Simulation summary

Formula  Symmetry  Functional  Remark  Result
monoclinic CdV2Te4  C2/m  DFT (LDA)  -  cell volume V (Z = 2) 348.3 Å³
tetragonal Zr2CuSi  P42/nmc  DFT (r2SCAN)  -  cell volume V 286.1 Å³; number of formula units Z 4
Hf5Si4  P63/mcm  DFT (r2SCAN)  -  cell volume V (Z = 2) 316.6 Å³
AgPdO2  Pmmm  DFT (PBEsol)  -  cell volume V 53.47 Å³; number of atoms in the cell 4
D022 VPd3  I4/mmm  MACE-MPA-0 (machine-learned potential)  -  cell volume V (Z = 2) 118.6 Å³
monoclinic Ag6Re2O8TeSe  P21  HSEsol  -  cell volume V (Z = 2) 716.8 Å³
trigonal In4Al2P5As  P3m1  SevenNet-0+D3(BJ) (machine-learned potential)  -  cell volume V 288.6 Å³; number of atoms in the cell 12; volume per atom 24.05 Å³
tetragonal MgZnGa  I4mm  MS0  doubtful: it relaxed to a cell whose proportions differ from the given one's by over 8%  cell volume V 105.1 Å³; number of atoms in the cell 6
cubic Sr3NCl3  Pm-3m  r2SCAN+rVV10  -  cell volume V (7 atoms) 184.5 Å³
zinc-blende HgTe  -  Stillinger-Weber (force field)  -  cell volume V 269.6 Å³; number of atoms in the cell 8
cubic YMgAu2  Fm-3m  DFT (r2SCAN)  -  cell volume V 328.2 Å³; number of atoms in the cell 16
inverse perovskite Er3InN  -  DFT (r2SCAN)  -  cell volume V (Z = 1) 108.5 Å³
Ge3Si  P3m1  GFN1-xTB (tight binding)  -  cell volume V 189.1 Å³; number of formula units Z 2
orthorhombic Ti4CuAg  Cmmm  SevenNet-0 (machine-learned potential)  -  cell volume V (Z = 2) 197.2 Å³
monoclinic Li2MgPd3In2  Pm  r2SCAN+rVV10  -  cell volume V (8 atoms) 130.4 Å³
CaSn2Te3  P-3m1  DFT (PBEsol)  -  cell volume V (Z = 1) 188.7 Å³
orthorhombic ordered Cd0.5Hg0.5S  Pmm2  Stillinger-Weber (force field)  -  cell volume V 299.8 Å³; number of atoms in the cell 12
D023 HfAl3  -  DFT (PBE)  -  cell volume V 275.0 Å³; number of formula units Z 4
hexagonal BaAlGe  P63/mmc  DFT (r2SCAN)  -  cell volume V (Z = 2) 170.3 Å³
Ga4PBi2Sb  R3m  DFT (PBEsol)  -  cell volume V (hexagonal axes, 24 atoms) 668.6 Å³
PtCu2In  I-4m2  DFT (LDA)  -  cell volume V 111.8 Å³; number of atoms in the cell 8
rhombohedral MgIn2S4  R-3m  rev-vdW-DF2  -  cell volume V (hexagonal axes, Z = 3) 503.6 Å³; volume per atom 23.98 Å³
tetragonal In7RhAs8S32  I-4  r2SCAN+rVV10  -  cell volume V 2405 Å³; number of formula units Z 2
orthorhombic La2Al3Si  Pmm2  DFT (r2SCAN)  -  cell volume V (Z = 1) 146.3 Å³
orthorhombic CsK2CdCl5  Immm  r2SCAN+rVV10  -  cell volume V (Z = 2) 555.3 Å³
RhPt  R-3m  DFT (r2SCAN)  -  cell volume V (hexagonal axes) 87.20 Å³; number of formula units Z 3
La7GaCl12  R-3  r2SCAN+rVV10  -  cell volume V (hexagonal axes) 1833 Å³; number of formula units Z 3; volume per atom 30.55 Å³
CsRh4GeSiAs  P4/nmm  DFT (r2SCAN)  -  cell volume V (16 atoms) 329.8 Å³; volume per atom 20.61 Å³
cubic VNiSi  F-43m  SevenNet-l3i5 (machine-learned potential)  -  cell volume V (Z = 4) 164.0 Å³; volume per atom 13.67 Å³
orthorhombic Y3Ni3Si  Cmcm  DFT (r2SCAN)  -  cell volume V 517.7 Å³; number of atoms in the cell 28
alpha-LiAlO2  -  DFT (r2SCAN)  -  cell volume V (hexagonal axes) 95.93 Å³; number of formula units Z 3; volume per atom 7.994 Å³
K2SrMgSb2  Pmc21  r2SCAN+rVV10  -  cell volume V 399.7 Å³; number of formula units Z 2